Computed values

Formula; Symmetry; Method; Result
La12Rh6In; Im-3, cubic; DFT-r2SCAN; "volume of the conventional unit cell (38 atoms) 1116 Å³; volume per atom 29.36 Å³"
Y3NiAlTe7; P63, hexagonal; DFT-r2SCAN; "volume of the conventional unit cell 704.9 Å³; number of atoms in the cell 24; volume per atom 29.37 Å³"